Calculated properties

HSEsol predicts that 10H-ZnS (-2.4% biaxial strain in the (0001) plane, other dimensions held) has a calculated E_g^dir of 3.410 eV. As measured, unstrained ZnS (cubic, F-43m) has a band gap of 3.68 eV (298 K).
r2SCAN predicts that NpScO4 (Cmmm, orthorhombic) has a net spin moment of 0.00 μ_B/atom.